Simulation summary

Calculations on YCa<sub>2</sub>OF<sub>5</sub> (Imm2) with PBEsol yield a cell volume V of 236.9 Å³ and a number of atoms in the cell of 18. Calculations on CuK<sub>4</sub>RbSb<sub>2</sub> (R-3m) with PBEsol yield a unit-cell volume (hexagonal axes) of 852.6 Å³ and a number of formula units Z of 3.